We ran r²SCAN on orthorhombic ZnGeN2 (space group Pna21) and found that its average linear thermal expansion coefficient at 300 K is 4.8 ×10⁻⁶ K⁻¹, its mean αL (300–1000 K) is 6.3 ×10⁻⁶ K⁻¹, its mean linear CTE at 300 K (full QHA) is 4.9 ×10⁻⁶ K⁻¹, its mode-averaged Grüneisen parameter ⟨γ⟩ at T = 300 K is 1.01, its thermal pressure coefficient γV at 300 K is 2.6 MPa/K and its ZPE-induced relative change in equilibrium volume is 0.72 % of volume.